Simulation summary

crystal; space group; system; theory; result
ZnTi2(PO4)3; R-3c, no. 167; -; r²SCAN+U; "effective density of states at the valence band edge at 300 K 3.1e+20 per cm³; separation of the two highest valence bands in the VBM spin channel 0.00 eV; depth of the opposite-spin valence-band top below the VBM 2.77 eV"
ZrTi2O6; Cm, no. 8; holes; r²SCAN+SOC; "Seebeck coefficient (1e+18 cm⁻³ doping, 300 K) 772 μV/K; Seebeck coefficient (1e+19 cm⁻³ doping, 300 K) 574 μV/K; Seebeck coefficient (1e+20 cm⁻³ doping, 300 K) 380 μV/K; Seebeck coefficient (1e+21 cm⁻³ doping, 300 K) 198 μV/K"
yttrium oxyorthogermanate; Pnma, no. 62; (110) surface plane; r²SCAN; surface energy 1.02 J m⁻²
CsBi3Se5; Pnma, no. 62; -; RPBE; heat of formation -0.55 eV/atom
3R-copper indium oxide; -; -; r²SCAN; bulk modulus B 140 GPa
Ba3HfTi2O9; P-3m1, no. 164; -; r²SCAN; "electron DOS effective mass 2.7 m_e; 300 K effective density of conduction-band states NC 1.1e+20 per cm³; energy of the next conduction band above the lowest one 0.00 eV; effective mass of a hole (m*h) 2.1 m_e; mh* (DOS) 6.2 m_e; effective density of states at the valence band edge at 300 K 3.9e+20 per cm³"
In4PBiSb2; R3m, no. 160; -; PET-OMAD-S (machine-learned potential); volume 32.9 Å3/atom
La3HfAs4; Cmmm, no. 65; -; r²SCAN+rVV10; electronic DOS at the Fermi energy 0.25 per eV per atom
Zr2ZnGa; P4/mmm, no. 123; -; optB86b-vdW; "mean density of states in a window of roughly ±0.2 eV centred on EF 0.792 states/eV per atom; ⟨vF⟩ 3.386 10⁵ m/s"
CsLuS2; P63/mmc, no. 194; -; r²SCAN+rVV10; energy offset between the first and second valence bands 0.00 eV
C15 CaNi2; -; -; r²SCAN+SOC; spin magnetisation 0.10 T
RbInS2; C2/c, no. 15; -; optB88-vdW; calculated smallest direct gap 2.04 eV